Computed values

- Au$_{5}$Cu$_{4}$Pt in P4/mmm, #123: r2SCAN unit cell volume 148.7 Å³, number of atoms in the cell 10